{"compound": "PNO2Cl6", "space_group": "C2/m, no. 12", "method": "rev-vdW-DF2", "volume of the unit cell (20 atoms) [Å³]": 418.9}
{"compound": "AlB2N3", "space_group": "R32, no. 155", "method": "rVV10", "volume of the conventional unit cell (hexagonal axes) [Å³]": 376.9, "number of atoms in the cell": 36, "volume per atom [Å³]": 10.47}
{"compound": "RbK3Sc36Zr16O8", "space_group": "P-6m2, no. 187", "method": "DFT-r2SCAN", "cell volume [Å³]": 1396, "number of atoms in the cell": 64}
{"compound": "ThMgZn4", "space_group": "P6/mmm, no. 191", "method": "DFT-r2SCAN", "conventional cell volume [Å³]": 113.9, "number of formula units Z": 1}
{"compound": "La2AgCuSi2", "space_group": "P-6m2, no. 187", "method": "DFT-PBEsol", "unit-cell volume (Z = 1) [Å³]": 131.0, "volume per atom [Å³]": 21.84}
{"compound": "γ-trigermanium tetranitride", "method": "DFT-r2SCAN", "volume of the unit cell [Å³]": 554.4, "number of formula units Z": 8}
{"compound": "Ca3P2As4Cl4", "space_group": "P3m1, no. 156", "method": "optB88-vdW", "cell volume V (13 atoms) [Å³]": 318.8, "volume per atom [Å³]": 24.52}
{"compound": "La2HgBi4", "space_group": "P-4m2", "method": "DFT-r2SCAN", "unit cell volume (Z = 1) [Å³]": 226.6}
{"compound": "Sr2SnNbO6", "space_group": "P4/mmm, no. 123", "method": "DFT-PBE", "volume of the unit cell (Z = 1) [Å³]": 138.9}
{"compound": "Fe3Sn2Pb", "space_group": "Amm2, no. 38", "method": "DFT-r2SCAN", "cell volume V (Z = 2) [Å³]": 229.6}
{"compound": "Ru2Co", "space_group": "P63/mmc, no. 194", "method": "SevenNet-l3i5 (machine-learned potential)", "unit cell volume (Z = 2) [Å³]": 78.66}
{"compound": "Ta6Ir2Pt5Sn7", "space_group": "C2, no. 5", "method": "DFT-r2SCAN", "unit cell volume [Å³]": 839.2, "number of atoms in the cell": 40}
{"compound": "Tm2O2Se (thulium oxide selenide)", "space_group": "I4/mmm, no. 139", "method": "DFT-r2SCAN", "conventional cell volume (10 atoms) [Å³]": 167.1, "volume per atom [Å³]": 16.71}
{"compound": "Na3Hg", "space_group": "Fm-3m, no. 225", "method": "DFT-r2SCAN", "cell volume (16 atoms) [Å³]": 442.6}
{"compound": "Tl2SeCl4Br2", "space_group": "I4/mmm", "method": "DFT (LDA)", "conventional cell volume (18 atoms) [Å³]": 459.1}
{"compound": "Lu15MgTi7TaO40", "space_group": "P1", "method": "r2SCANh", "unit cell volume [Å³]": 884.5, "number of atoms in the cell": 64}